Calculated properties

r2SCAN+rVV10 predicts that Tl2SeS4 in C2/m has an effective mass of electrons of 0.32 m_0.
r2SCAN predicts that Na2IrAgH6 in P-3m1 has an E_form of -0.30 eV/atom.
r2SCAN predicts that Ba2InSn2 in C2/m has a dNN(In–Sn) of 2.99 angstrom, a smallest tin–tin separation d_min of 3.03 angstrom, a dNN(Ba–Sn) of 3.45 angstrom and a dNN(Ba–In) of 3.59 angstrom.
r2SCAN gives HfTi2NiRh2Al3 in Amm2 a bulk modulus B0 of 166 GPa.
AM05 predicts that NaTl2NbSe4 in I-42m (remark: doubtful) has a directional harmonic mean hole mass ⟨1/mh*⟩⁻¹ of 0.489 m_0.
r2SCAN gives Hf2TiRh in P4/mmm a calculated electronic band gap of 0.00 eV.
r2SCAN gives Co2Sn3 in P6_3/mmc an average partial charge on cobalt by Bader partitioning of -0.35 e and an average partial charge on tin by Bader partitioning of 0.23 e.
r2SCAN shifted to the HSE06 gap+SOC predicts that PbBrF in P4/nmm has a no(589 nm) of 2.43 and a c-axis refractive index at 589 nm of 2.18.